Simulation summary

With HSE06, we obtain for a vanadium-for-Mo substitution in NbMoGe4 [C2/m, #12] (1/6 substitution) a near-Fermi-level density of states (DOS, window half-width ≈ 0.4 eV) of 0.260 states/eV per atom. Calculations on K2Pt(OH)6 [P-3, #147] with r2SCAN+rVV10 yield an electron DOS effective mass of 5.7 mₑ, a NC (300 K) of 3.4e+20 cm⁻³, a CB1–CB2 separation of 0.00 eV, a hole effective mass mh* of 4.6 mₑ, a mdh* of 9.0 mₑ and a VB effective density of states at 300 K of 6.8e+20 cm⁻³. Calculations on Li3AgCl4 [R3m, #160] (-1% equibiaxial strain in (0001)) with BLYP yield a mean atomic volume of 24.2 Å3/atom. Calculations on Ca2ScPd3 [P4/mmm, #123] with r2SCAN yield a zz component of the Ca electric-field-gradient tensor in its principal axis system of -1.36 ×10²¹ V/m², a η of the EFG at Ca of 0.00, a Ca quadrupolar coupling constant CQ (absolute value) of 1.34 MHz, a Ca NQR frequency ν_NQR (highest line) of 0.288 MHz, a zz component of the Sc electric-field-gradient tensor in its principal axis system of 1.18 ×10²¹ V/m² and a η of the EFG at Sc of 0.00. Calculations on C15 CaAl2 with r2SCAN yield a dimensionless electron–phonon coupling (EPC) strength λ of 0.34, a percentage of the electron-phonon coupling constant λ from the three lowest branches of 15 %, a superconducting critical temperature Tc of 0.00 K, an anisotropic Tc of 0.00 K, an electronic specific heat coefficient γ including electron-phonon enhancement of 3.9 mJ/(K² mol of formula units) and a total density of states at EF (spin up + spin down) of 0.41 per eV per atom. With r2SCAN, we obtain for Mg5Sn2Si2 [Cmce, #64] an unscreened free-electron (Drude) plasma energy of 4.38 eV, a minimum unscreened plasma energy over polarizations of 0.89 eV, a lowest-energy plasmon of 13.74 eV, a −ε′/ε″ (633 nm) of 0.07, a fraction of incident sunlight absorbed by an opaque specimen of 36 % and a luminous transmittance T_lum for a 10 nm thin film of 14 %. With r2SCAN, we obtain for amorphous Al50Si39Mg11 oxide (remark: a learned potential made the glass) an ε(0) of 6.791. Calculations on Sr2InNbO6 [Fm-3m] with r2SCAN yield an energy above the hull (EAH) of 39 meV/atom, an E_coh of 5.81 eV atom⁻¹ and a theoretical density of 5.82 g/cc. With r2SCAN, we obtain for HfTa2B4 [Immm, #71] a 44 component of the elastic stiffness tensor in Voigt notation of 263 GPa, a 55 component of the elastic stiffness tensor in Voigt notation of 227 GPa and a 66 component of the elastic stiffness tensor in Voigt notation of 279 GPa. With r2SCAN, we obtain for SrCoIO6 [P312, #149] a mean Bader basin volume V_Bader of Sr of 17.5 Å³, a mean Bader basin volume V_Bader of Co of 7.2 Å³, a mean Bader basin volume V_Bader of I of 8.7 Å³ and a mean Bader basin volume V_Bader of O of 14.2 Å³. With PBEsol+DMFT, we obtain for Ir5Ni [P4/mmm, #123] a largest persistent d-electron local moment in the paramagnet of 0.134 μB, a maximum equal-time d-shell moment of 1.065 μB and a quasiparticle mass renormalisation of 1.106. With r2SCAN, we obtain for a (110) slab of Heusler Co2MnSb [Fm-3m, #225] (terminated by Co2MnSb over Co2MnSb) an outward displacement of the outermost Co atoms relative to the slab centre of -0.08 Å, an outward displacement of the outermost Mn atoms relative to the slab centre of -0.05 Å and an outward displacement of the outermost Sb atoms relative to the slab centre of 0.13 Å. Calculations on Pb2Sn2TeSSe2 [Pm, #6] with HSE06 (remark: doubtful: the gap is so narrow that the bands may be inverted) yield a directional harmonic mean hole mass ⟨1/mh*⟩⁻¹ of 0.155 mₑ. Calculations on Mo4SeTe7 [Cm, #8] with r2SCAN+rVV10 yield a mean atomic volume of 25.1 Å3/atom. Calculations on Ca2In [Pnma] with r2SCAN yield a lightness (L*) of 81, a CIELAB red-green coordinate a* of -3, a CIE b* of 2 and a C* (CIELAB color) of 4. With TASK, we obtain for MgV2ZrO6 [R3, #146] ((10-10)-layered antiferromagnetic order) a magnetization M of 0.00 μ_B/atom.